Simulation summary

Ba4Fe2S4I5 (I4/m) was studied in r²SCAN+rVV10, where its electron density of states mass equals 2.1 m_e, its effective density of conduction states at 300 K equals 7.9e+19 per cm³, its distance to the next conduction band of its spin equals 0.05 eV, its hole mass equals 14 m_e, its hole density of states mass equals 8.5 m_e and its effective density of valence states at 300 K equals 6.2e+20 per cm³.
Br5 Ga2 La1 (#15) was studied in r²SCAN+rVV10, where its electron density of states mass equals 1.5 m_e, its effective density of conduction states at 300 K equals 4.5e+19 per cm³, its distance to the next conduction band equals 0.09 eV, its hole mass equals 1.2 m_e, its hole density of states mass equals 2.7 m_e and its effective density of valence states at 300 K equals 1.1e+20 per cm³.
Cr1 In1 Li2 O4 (#119) was studied in r²SCAN+U, where its electron density of states mass equals 2.9 m_e, its effective density of conduction states at 300 K equals 1.2e+20 per cm³, its distance to the next conduction band of its spin equals 0.52 eV, its hole mass equals 4.2 m_e, its hole density of states mass equals 9.5 m_e and its effective density of valence states at 300 K equals 7.4e+20 per cm³.
Within r²SCAN+rVV10, C18H19BrO2 (P21) is found to have an electron density of states mass of 4.5 m_e, an effective density of conduction states at 300 K of 2.4e+20 per cm³, a distance to the next conduction band of 0.00 eV, a hole density of states mass of 14 m_e, an effective density of valence states at 300 K of 1.3e+21 per cm³ and a distance to the next valence band of 0.00 eV.
(H3O)I·2H2O (Cc) was studied in r²SCAN+rVV10, where its electron density of states mass equals 0.35 m_e, its effective density of conduction states at 300 K equals 5.2e+18 per cm³, its distance to the next conduction band equals 1.07 eV, its hole mass equals 1.7 m_e, its hole density of states mass equals 10 m_e and its effective density of valence states at 300 K equals 8e+20 per cm³.
Ca3 N6 Nd2 Pu1 (#12) was studied in r2SCAN meta-GGA, where its electron density of states mass equals 5.9 m_e, its effective density of conduction states at 300 K equals 3.6e+20 per cm³, its distance to the next conduction band of its spin equals 0.05 eV, its distance to the conduction bottom of the other spin equals 0.50 eV, its hole mass equals 1.5 m_e and its hole density of states mass equals 1.4 m_e.
As2 Cs1 K2 Rb3 (#156) was studied in r²SCAN+rVV10, where its electron density of states mass equals 0.17 m_e, its effective density of conduction states at 300 K equals 1.7e+18 per cm³, its distance to the next conduction band equals 1.97 eV, its hole mass equals 2.6 m_e, its hole density of states mass equals 5.3 m_e and its effective density of valence states at 300 K equals 3e+20 per cm³.
(C10H10N2I)(PF6) (#12) was studied in r²SCAN+rVV10, where its electron density of states mass equals 6.9 m_e, its effective density of conduction states at 300 K equals 4.5e+20 per cm³, its distance to the next conduction band equals 0.12 eV, its hole mass equals 1.8 m_e, its hole density of states mass equals 3.5 m_e and its effective density of valence states at 300 K equals 1.7e+20 per cm³.